r²SCAN run on Au3Mn2Zn (Cmmm) finished: density of electronic states at ε_F = 0.32 per eV per atom
r²SCAN run on Ir4Sn6Sr (I-42m) finished: density of electronic states at ε_F = 0.19 per eV per atom